First-principles data

Calculations on IrO4V in Cmmm, no. 65 with PBEsol+SOC yield a net magnetic moment of 0.66 μB per formula unit. Calculations on Fe2Co3Pt in P4mm with r2SCAN meta-GGA (remark: another spin order may be lower) yield a net magnetic moment of 12.14 μB per formula unit. Calculations on AsCrMn in P4/nmm, no. 129 with revTPSS (remark: doubtful; other calculations of this phase find no net moment) yield a net magnetic moment of 1.84 μB per formula unit. Calculations on Ca2Ga3Pt4Ti in P-4m2, no. 115 with r2SCAN meta-GGA yield a net magnetic moment of 0.00 μB per formula unit.